First-principles data

Within r2SCAN meta-GGA, TaPt2 on a SiGe(110) substrate is found to have a specific interface energy γi of 0.37 J/m2. CdSb2 (space group I4122) was studied in r2SCAN+rVV10, where its volume per atom equals 31.4 Å3/atom. GdAsS (space group Pnma) was studied in r2SCAN meta-GGA, where its 5d orbital population per Gd atom (occupied states) equals 1.9, its 4f orbital population per Gd atom (occupied states) equals 7.1, its mean energy of the filled gadolinium 4f states measured from the Fermi level equals -5.29 eV, its 4s orbital population per As atom (occupied states) equals 1.7, its mean energy of the filled arsenic 4s states measured from the Fermi level equals -10.86 eV and its 4p orbital population per As atom (occupied states) equals 3.4. In3CuZr5 (space group P-62m) was studied in r2SCAN meta-GGA, where its 5p orbital population per In atom (occupied states) equals 2.5 and its mean energy of the filled indium 5p states measured from the Fermi level equals -1.83 eV. Within r2SCAN meta-GGA, Ga9ZnMg2 (space group P4/mmm) is found to have a reflectance at 450 nm of 90 %, a reflectance at 550 nm of 89 %, a reflectance at 633 nm of 90 % and a reflectance at 650 nm of 90 %. Al2Ca5P6 (space group Pbam) was studied in r2SCAN+SOC (remark: The undoped crystal's own electrons and holes change the coefficient by 10 μV/K or more up to 10¹⁹ per cm³ at 900 K, and the second set's often at heavier doping and lower temperature too. Those values hang on the gap, and on giving electrons and holes the same relaxation time. r2SCAN usually makes a gap too narrow. HSE06 gives these bands a gap of 1.19 eV), where its thermopower S (undoped, a direction, 600 K) equals -747 μV K⁻¹, its thermopower S (undoped, a direction, 900 K) equals -531 μV K⁻¹, its thermopower S (undoped, b direction, 600 K) equals -616 μV K⁻¹, its thermopower S (undoped, b direction, 900 K) equals -465 μV K⁻¹, its Seebeck coefficient Sc of the undoped material at 600 K equals 131 μV K⁻¹ and its Seebeck coefficient Sc of the undoped material at 900 K equals 117 μV K⁻¹. Co5Fe2 (space group R-3m) was studied in r2SCAN meta-GGA, where its net magnetic moment μ equals 2.16 μB/atom. Sr2Pd3Zn6 (space group P-62m) was studied in r2SCAN meta-GGA, where its free-carrier plasma energy without interband screening equals 5.20 eV, its lowest unscreened intraband plasma energy over electric-field directions equals 5.08 eV, its lowest-energy plasmon equals 6.74 eV, its Q_LSP (−ε′/ε″) at 633 nm equals 0.90, its opaque-surface solar absorptance α_sol equals 28 % and its visible light transmittance of a 10 nm film equals 28 %. Within r2SCAN meta-GGA, ordered YAgGe0.5Si0.5 (space group P-6m2) is found to have a free-carrier plasma energy without interband screening of 2.63 eV, a lowest unscreened intraband plasma energy over electric-field directions of 1.55 eV, a lowest-energy plasmon of 13.48 eV, a Q_LSP (−ε′/ε″) at 633 nm of 0.10, an opaque-surface solar absorptance α_sol of 47 % and a visible light transmittance of a 10 nm film of 29 %. Mn7YO12 (space group Im-3) was studied in r2SCAN meta-GGA, where its magnetization equals 1.61 T and its spin polarization at the Fermi level equals 100 %. a trigonal La2O2Se(01-11)/orthorhombic Cs2S(001) junction was studied in r2SCAN+rVV10, where its interfacial work of separation equals 0.37 J/m2, its shortest interfacial contact distance equals 3.05 Å and its interface dipole potential equals 1.30 eV. Within r2SCAN+D3(BJ), the vanadium(III) oxyfluoride (100) surface (space group P41212) (9.2 Å thick film) is found to have a net magnetic moment μ of 0.67 μB/atom. Mg2ZrPd (space group F-43m) was studied in r2SCAN meta-GGA, where its L* (CIELAB colour) equals 81, its a* (CIELAB colour) equals -3, its CIELAB b* equals 9 and its chroma in the CIE L*a*b* colour space equals 9. Ni5Te2O12 (space group C2) was studied in r2SCAN+U, where its 3d orbital population per Ni atom (occupied states) equals 8.2, its DOS-weighted average of E − E_VBM over occupied Ni 3d states equals -3.24 eV, its 5s orbital population per Te atom (occupied states) equals 0.7, its DOS-weighted average of E − E_VBM over occupied Te 5s states equals -10.15 eV, its 5p orbital population per Te atom (occupied states) equals 1.2 and its DOS-weighted average of E − E_VBM over occupied Te 5p states equals -6.14 eV. Li2Co(CO3)(SO4) (space group P21/m) was studied in r2SCAN+U, where its zz component of the Li electric-field-gradient tensor in its principal axis system equals 0.154 ×10²¹ V/m², its asymmetry parameter of the electric field gradient at Li equals 0.79, its absolute value of eQV_zz/h at the lithium nucleus equals 0.149 MHz, its highest zero-field quadrupole resonance frequency of the Li nuclei equals 0.082 MHz, its zz component of the Co electric-field-gradient tensor in its principal axis system equals -9.79 ×10²¹ V/m² and its asymmetry parameter of the electric field gradient at Co equals 0.09. The point defect In_Zn (site 3 of 3) in Ga3Zn4Ca2Si (space group P-4m2) (1-in-12 replacement) was studied in DFT (PBEsol), where its density of electronic states g(E) within roughly 0.4 eV on either side of the Fermi level equals 0.302 states/eV per atom. Al2Sc5As (space group I4/mcm) was studied in r2SCAN meta-GGA, where its zz component of the Al electric-field-gradient tensor in its principal axis system equals -1.54 ×10²¹ V/m², its asymmetry parameter of the electric field gradient at Al equals 0.64, its absolute value of eQV_zz/h at the aluminum nucleus equals 5.45 MHz, its highest zero-field quadrupole resonance frequency of the Al nuclei equals 1.53 MHz, its zz component of the As electric-field-gradient tensor in its principal axis system equals -8.00 ×10²¹ V/m² and its asymmetry parameter of the electric field gradient at As equals 0.00. MnMoTa2 (space group Fm-3m) was studied in r2SCAN meta-GGA, where its unsigned on-site spin magnetic moment (Ta, w/ SOC) equals 0.22 μB, its unsigned on-site spin magnetic moment (Mo, w/ SOC) equals 0.17 μB, its unsigned on-site spin magnetic moment (Mn, w/ SOC) equals 1.15 μB and its net spin moment with SOC equals 0.65 μB per formula unit. BaYAgTe3 (space group Cmcm) was studied in r2SCAN and r2SCAN+rVV10, where its maximum polar-mode LO frequency ωLO equals 180 cm⁻¹. FeAsO4 (space group Imma) was studied in r2SCAN+U, where its first-neighbor distance r(As–O) equals 1.65 Å and its first-neighbor distance r(Fe–O) equals 1.96 Å. TiV2C2 (space group R-3m) was studied in r2SCAN meta-GGA, where its formation energy equals -0.74 eV/atom. MgFe3Rh4 (space group Pmmm) was studied in r2SCAN meta-GGA, where its zz component of the Mg electric-field-gradient tensor in its principal axis system equals -0.28 ×10²¹ V/m², its asymmetry parameter of the electric field gradient at Mg equals 0.71, its absolute value of eQV_zz/h at the magnesium nucleus equals 1.34 MHz and its highest zero-field quadrupole resonance frequency of the Mg nuclei equals 0.370 MHz. Within r2SCAN meta-GGA, In3ZnY8 (space group P63mc) is found to have an electronic density of states at the Fermi level N(EF) of 0.58 per eV per atom. The 155Gd Mössbauer effect in CdRhGd4 (space group F-43m) was studied in r2SCAN meta-GGA, where its mean isomer shift δ with respect to a source in SmPd3 equals 0.09 mm/s.